CaPd3Cu2 (P6/mmm); r2SCAN; EFG Vzz (Ca) 1.38 ×10²¹ V/m²; ηQ(Ca) 0.00; Ca quadrupolar coupling constant CQ (absolute value) 1.37 MHz; highest zero-field quadrupole resonance frequency of the Ca nuclei 0.293 MHz; EFG Vzz (Pd) -7.41 ×10²¹ V/m²; ηQ(Pd) 0.70
HfCo4Rh (F-43m); r2SCAN; EFG Vzz (Hf) 0.00 ×10²¹ V/m²; EFG Vzz (Co) -3.99 ×10²¹ V/m²; ηQ(Co) 0.00; Co quadrupolar coupling constant CQ (absolute value) 40.5 MHz; highest zero-field quadrupole resonance frequency of the Co nuclei 8.68 MHz; EFG Vzz (Rh) 0.00 ×10²¹ V/m²
Ba2AuS (Pmmn); r2SCAN+rVV10; EFG Vzz (S) 0.36 ×10²¹ V/m²; ηQ(S) 0.75; S quadrupolar coupling constant CQ (absolute value) 0.606 MHz; highest zero-field quadrupole resonance frequency of the S nuclei 0.330 MHz
BaInGa2Ge (Imm2); r2SCAN; EFG Vzz (Ba) 2.89 ×10²¹ V/m²; ηQ(Ba) 0.73; Ba quadrupolar coupling constant CQ (absolute value) 16.5 MHz; highest zero-field quadrupole resonance frequency of the Ba nuclei 8.95 MHz; EFG Vzz (In) -5.72 ×10²¹ V/m²; ηQ(In) 0.84
Ti6TaNb2 (Ibam); r2SCAN; EFG Vzz (Ta) 14.3 ×10²¹ V/m²; ηQ(Ta) 0.96; Ta quadrupolar coupling constant CQ (absolute value) 1099 MHz; highest zero-field quadrupole resonance frequency of the Ta nuclei 212 MHz; EFG Vzz (Nb) 5.40 ×10²¹ V/m²; ηQ(Nb) 0.57
ScTi5Ru6 (Immm); r2SCAN; EFG Vzz (Sc) 0.23 ×10²¹ V/m²; ηQ(Sc) 0.85; Sc quadrupolar coupling constant CQ (absolute value) 1.21 MHz; highest zero-field quadrupole resonance frequency of the Sc nuclei 0.240 MHz
Sc2Ag2Al (Cmmm); r2SCAN; EFG Vzz (Sc) -0.68 ×10²¹ V/m²; ηQ(Sc) 0.94; Sc quadrupolar coupling constant CQ (absolute value) 3.63 MHz; highest zero-field quadrupole resonance frequency of the Sc nuclei 0.705 MHz; EFG Vzz (Ag) 10.6 ×10²¹ V/m²; ηQ(Ag) 0.37
CmTiO4 (P2/c); r2SCAN; EFG Vzz (Ti) -3.46 ×10²¹ V/m²; ηQ(Ti) 0.40; Ti quadrupolar coupling constant CQ (absolute value) 20.7 MHz; highest zero-field quadrupole resonance frequency of the Ti nuclei 4.36 MHz
CuAuSe3S (P2_1/m); r2SCAN; EFG Vzz (Cu) -2.15 ×10²¹ V/m²; ηQ(Cu) 0.46; Cu quadrupolar coupling constant CQ (absolute value) 11.4 MHz; highest zero-field quadrupole resonance frequency of the Cu nuclei 5.93 MHz; EFG Vzz (S) -21.6 ×10²¹ V/m²; ηQ(S) 0.47
KLi6TaO6 (R-3m); r2SCAN; EFG Vzz (K) -1.60 ×10²¹ V/m²; ηQ(K) 0.00; K quadrupolar coupling constant CQ (absolute value) 2.34 MHz; highest zero-field quadrupole resonance frequency of the K nuclei 1.17 MHz; EFG Vzz (Li) 0.23 ×10²¹ V/m²; ηQ(Li) 0.29
CaYCuSeS2 (Cmcm); r2SCAN; EFG Vzz (Cu) 2.22 ×10²¹ V/m²; ηQ(Cu) 0.51; Cu quadrupolar coupling constant CQ (absolute value) 11.8 MHz; highest zero-field quadrupole resonance frequency of the Cu nuclei 6.16 MHz; EFG Vzz (Se) -7.00 ×10²¹ V/m²; ηQ(Se) 0.24
LaGaSe3 (C2/m); r2SCAN+rVV10; EFG Vzz (La) 7.69 ×10²¹ V/m²; ηQ(La) 0.33; La quadrupolar coupling constant CQ (absolute value) 38.3 MHz; highest zero-field quadrupole resonance frequency of the La nuclei 8.12 MHz; EFG Vzz (Ga) 4.89 ×10²¹ V/m²; ηQ(Ga) 0.84
FrHBr2 (C2/c); r2SCAN+rVV10; EFG Vzz (Br) 30.3 ×10²¹ V/m²; ηQ(Br) 0.10; Br quadrupolar coupling constant CQ (absolute value) 226 MHz; highest zero-field quadrupole resonance frequency of the Br nuclei 113 MHz
AcHgIO6 (P312); r2SCAN; EFG Vzz (Ac) -10.7 ×10²¹ V/m²; ηQ(Ac) 0.00; EFG Vzz (I) 0.31 ×10²¹ V/m²; ηQ(I) 0.00; I quadrupolar coupling constant CQ (absolute value) 5.24 MHz; highest zero-field quadrupole resonance frequency of the I nuclei 1.57 MHz
CsMgMnBr5 (C2/c); r2SCAN+U+rVV10; EFG Vzz (Cs) 6.00 ×10²¹ V/m²; ηQ(Cs) 0.42; Cs quadrupolar coupling constant CQ (absolute value) 0.497 MHz; highest zero-field quadrupole resonance frequency of the Cs nuclei 0.105 MHz; EFG Vzz (Mg) -1.40 ×10²¹ V/m²; ηQ(Mg) 0.88
Y5Ni2Au2 (Cmce); r2SCAN; EFG Vzz (Ni) -1.03 ×10²¹ V/m²; ηQ(Ni) 0.08; Ni quadrupolar coupling constant CQ (absolute value) 4.05 MHz; highest zero-field quadrupole resonance frequency of the Ni nuclei 2.03 MHz
CaRuPtGe2 (I-4m2); r2SCAN; EFG Vzz (Ge) -5.86 ×10²¹ V/m²; ηQ(Ge) 0.42; Ge quadrupolar coupling constant CQ (absolute value) 27.8 MHz; highest zero-field quadrupole resonance frequency of the Ge nuclei 4.56 MHz
Cr2TcAsO6 (P1); r2SCAN+U; EFG Vzz (Tc) 4.14 ×10²¹ V/m²; ηQ(Tc) 0.51; Tc quadrupolar coupling constant CQ (absolute value) 12.9 MHz; highest zero-field quadrupole resonance frequency of the Tc nuclei 2.10 MHz; EFG Vzz (As) -17.1 ×10²¹ V/m²; ηQ(As) 0.19
FeGa2Al6 (P-62m); r2SCAN; EFG Vzz (Fe) 4.09 ×10²¹ V/m²; ηQ(Fe) 0.01; EFG Vzz (Ga) 7.33 ×10²¹ V/m²; ηQ(Ga) 0.00; Ga quadrupolar coupling constant CQ (absolute value) 30.3 MHz; highest zero-field quadrupole resonance frequency of the Ga nuclei 15.1 MHz
Ag14ZnGe (Amm2); r2SCAN; EFG Vzz (Zn) 1.28 ×10²¹ V/m²; ηQ(Zn) 0.24; Zn quadrupolar coupling constant CQ (absolute value) 3.77 MHz; highest zero-field quadrupole resonance frequency of the Zn nuclei 1.12 MHz
KLaCdBr6 (P-31c); r2SCAN+rVV10; EFG Vzz (K) 0.021 ×10²¹ V/m²; ηQ(K) 0.00; K quadrupolar coupling constant CQ (absolute value) 0.030 MHz; highest zero-field quadrupole resonance frequency of the K nuclei 0.015 MHz; EFG Vzz (La) 1.98 ×10²¹ V/m²; ηQ(La) 0.00
Ni2Rh2Ir5 (C2/m); r2SCAN; EFG Vzz (Ni) -1.04 ×10²¹ V/m²; Ni quadrupolar coupling constant CQ (absolute value) 4.08 MHz; highest zero-field quadrupole resonance frequency of the Ni nuclei 2.07 MHz; EFG Vzz (Rh) -2.54 ×10²¹ V/m²; ηQ(Rh) 0.10
Na2SrGdF8 (I-4m2); r2SCAN; EFG Vzz (Sr) -2.06 ×10²¹ V/m²; ηQ(Sr) 0.00; Sr quadrupolar coupling constant CQ (absolute value) 15.2 MHz; highest zero-field quadrupole resonance frequency of the Sr nuclei 2.54 MHz; EFG Vzz (Gd) -0.70 ×10²¹ V/m²; ηQ(Gd) 0.00
SrPtBi (I4_1md); r2SCAN+rVV10; EFG Vzz (Sr) 1.29 ×10²¹ V/m²; ηQ(Sr) 0.95; Sr quadrupolar coupling constant CQ (absolute value) 9.53 MHz; highest zero-field quadrupole resonance frequency of the Sr nuclei 1.47 MHz; EFG Vzz (Bi) -8.35 ×10²¹ V/m²; ηQ(Bi) 0.44